Calculated properties

Compound  Symmetry  Method  Result
K2Te  Fm-3m  vdW-DF2  unit cell volume 567.2 Å³; number of formula units Z 4; volume per atom 47.27 Å³
RhMgRbF6  Imma, No. 74  r²SCAN  unit cell volume 542.9 Å³; number of atoms in the cell 36
Ta2HfTe6  C2/m, No. 12  r2SCAN+D4  unit cell volume 517.9 Å³; number of formula units Z 2; volume per atom 28.77 Å³
ZrAuN2  P6_3/mmc, No. 194  GGA-PBE  unit cell volume 119.8 Å³; number of formula units Z 2
In3PtNi2Y3  P-62m, No. 189  r²SCAN  unit cell volume 186.8 Å³; number of formula units Z 1; volume per atom 20.76 Å³
GaIrCl6  C2  r2SCAN+rVV10  unit cell volume (Z = 2) 359.5 Å³; volume per atom 22.47 Å³
Ga2Li  P6/mmm, No. 191  PET-MAD-S 1.6 (machine-learned potential)  unit cell volume 50.15 Å³; number of formula units Z 1; volume per atom 16.72 Å³
Ga4NAs2P  I-42m, No. 121  HSE  unit cell volume 301.1 Å³; number of atoms in the cell 16
Cu2InAlSeS3  P1  HSE  unit cell volume 166.7 Å³; number of atoms in the cell 8
FeMoB2  I4_1md, No. 109  GGA-PBE  unit cell volume 150.0 Å³; number of atoms in the cell 16
ZnZrGe2  P4/mmm, No. 123  r²SCAN  unit cell volume 69.16 Å³; number of atoms in the cell 4
W5Nb3  I-4m2, No. 119  GGA-PBEsol  unit cell volume 259.8 Å³; number of formula units Z 2
Al5NiCo  R3m, No. 160  r²SCAN  unit cell volume (hexagonal axes) 288.7 Å³; number of atoms in the cell 21; volume per atom 13.75 Å³
CuAuAgSbS4  P222, No. 16  PET-MAD-S 1.6 (machine-learned potential)  unit cell volume (8 atoms) 227.4 Å³
CdClF  R-3m, No. 166  rev-vdW-DF2  unit cell volume (hexagonal axes, 18 atoms) 344.2 Å³; volume per atom 19.12 Å³
Ti2ZrPb3O9  Pm, No. 6  GGA-PBEsol  unit cell volume (Z = 1) 197.6 Å³; volume per atom 13.17 Å³
NbScH4  P4/mmm, No. 123  r²SCAN  unit cell volume 49.86 Å³; number of formula units Z 1
Al2S3  Cmc2_1, No. 36  r2SCAN+rVV10  unit cell volume 389.9 Å³; number of formula units Z 4
Al6PAs2Sb3  Pm, No. 6  PET-OMat-S (machine-learned potential)  unit cell volume 313.9 Å³; number of atoms in the cell 12
Y10Ge3Bi3  P-62m, No. 189  r²SCAN  unit cell volume 434.4 Å³; number of atoms in the cell 16
RhTe  P63/mmc  r2SCAN+D4  unit cell volume (4 atoms) 79.00 Å³
rocksalt RbBr  -  r2SCAN+D4  unit cell volume 328.1 Å³; number of atoms in the cell 8; volume per atom 41.01 Å³
Ir8Pd  I4/mmm  r²SCAN  unit cell volume 256.9 Å³; number of atoms in the cell 18
SrTe  P6_3/mmc, No. 194  r²SCAN  unit cell volume (4 atoms) 152.6 Å³